First-principles data

* TiGe2O6 (P312, trigonal): HSE06 hybrid DFT cell volume V (36 atoms) 342.4 Å³, volume per atom 9.510 Å³
* Bi4Se3O4 (Amm2, orthorhombic): r2SCAN meta-GGA volume of the unit cell 436.5 Å³, number of formula units Z 2
* InGaPAs (Pmm2): DFT-LDA cell volume 93.74 Å³, number of formula units Z 1, volume per atom 23.44 Å³
* LaSeCl (Pmmn, orthorhombic): rVV10 unit cell volume (Z = 2) 180.9 Å³, volume per atom 30.15 Å³
* Au2(O2)F6 (C2/m, monoclinic): r2SCAN+rVV10 cell volume V (60 atoms) 874.2 Å³
* Cu2TiTe3 (C2/m, monoclinic): DFT (PBE) volume of the conventional unit cell (Z = 4) 574.8 Å³
* La5Co2Al2 (Pbam, orthorhombic): r2SCAN meta-GGA unit cell volume 459.9 Å³, number of atoms in the cell 18
* Pu2C3-type Y2C3: PET-OMat-S (machine-learned potential) unit cell volume (Z = 8) 559.5 Å³, volume per atom 13.99 Å³
* CsCuC2 (P42/mmc, tetragonal): B1WC unit cell volume 220.0 Å³, number of atoms in the cell 8
* LaRh4Sn6 (I-42m, tetragonal): PET-OMat-S (machine-learned potential) unit cell volume (Z = 2) 484.7 Å³
* CaMg14TiO16 (P4/mmm, tetragonal): r2SCAN+U volume of the conventional unit cell (32 atoms) 312.0 Å³
* PbCd2O4 (Pbam, orthorhombic): r2SCAN meta-GGA volume of the conventional unit cell 187.7 Å³, number of atoms in the cell 14
* TiPt2CoGe2 (P-6m2, hexagonal): r2SCAN meta-GGA (remark: doubtful) conventional cell volume 88.34 Å³, number of atoms in the cell 6
* Ge3C2Si (P63/mmc, hexagonal): r2SCAN meta-GGA unit cell volume 154.8 Å³, number of formula units Z 2
* Pt5ZnP (P4/mmm, tetragonal): OFR2 cell volume 104.1 Å³, number of formula units Z 1
* Ga4AsBi3 (Amm2): DFT (PBE) unit cell volume 495.7 Å³, number of atoms in the cell 16
* SrZn2O3 (Immm, orthorhombic): r2SCAN meta-GGA volume of the conventional unit cell (Z = 2) 147.7 Å³
* Th3OsH4O4 (P4/mmm, tetragonal): r2SCAN+rVV10 unit cell volume 142.9 Å³, number of atoms in the cell 12, volume per atom 11.91 Å³
* RbMnAs2O7 (P-1, triclinic): r2SCAN+U unit-cell volume 327.1 Å³, number of formula units Z 2, volume per atom 14.87 Å³
* AlScTa2O8 (P2, monoclinic): DFT-LDA unit cell volume (12 atoms) 125.9 Å³
* Zr3PdPt2In2Ga (Amm2, orthorhombic): r2SCAN meta-GGA cell volume 339.1 Å³, number of formula units Z 2, volume per atom 18.84 Å³
* Sc8Ge2N2Se3S (C2/m, monoclinic): r2SCAN meta-GGA volume of the conventional unit cell (32 atoms) 576.3 Å³, volume per atom 18.01 Å³
* Ba7Ca (Im-3m): r2SCAN meta-GGA volume of the conventional unit cell 987.7 Å³, number of formula units Z 2, volume per atom 61.73 Å³
* VSCl (C2/m): rVV10 volume of the conventional unit cell 226.5 Å³, number of formula units Z 4
* rock-salt SrO (Fm-3m): BLYP cell volume (Z = 4) 144.6 Å³
* CdS (P63mc): r2SCAN meta-GGA unit cell volume 812.5 Å³, number of formula units Z 16
* NaNO2 (Imm2): MACE-MPA-0 (machine-learned potential) volume of the unit cell 112.3 Å³, number of formula units Z 2, volume per atom 14.04 Å³
* Mg2Hg (Pnma, orthorhombic): r2SCAN meta-GGA volume of the unit cell 249.1 Å³, number of formula units Z 4
* SrCo2Pb2 (I4/mmm, tetragonal): DFT (PBEsol) unit cell volume (Z = 2) 217.9 Å³, volume per atom 21.79 Å³
* SnPtGe (F-43m): DFT-LDA volume of the conventional unit cell (12 atoms) 237.4 Å³
* Zn5S3SeTe (Imm2, orthorhombic): r2SCAN meta-GGA cell volume 436.4 Å³, number of formula units Z 2
* W2GaC (P63/mmc): DFT-LDA cell volume V (Z = 2) 103.3 Å³, volume per atom 12.91 Å³